Computed values

We ran hybrid DFT (HSE06) on an interstitial Cu atom (Cu_i) in a-Y2O3 (remark: this method missed its lab check; a learned potential made the glass) and found that its standard deviation over sites of the vertical level above valence band (charge +3 to +2) is 0.24 eV, its standard deviation over sites of the vertical level above valence band (charge +2 to +1) is 0.41 eV, its standard deviation over sites of the vertical level above valence band (charge +1 to +2) is 0.27 eV, its standard deviation over sites of the vertical level above valence band (charge 0 to +1) is 0.39 eV, its standard deviation over sites of the vertical level above valence band (charge 0 to -1) is 0.16 eV and its standard deviation over sites of the vertical level above valence band (charge -1 to 0) is 0.28 eV.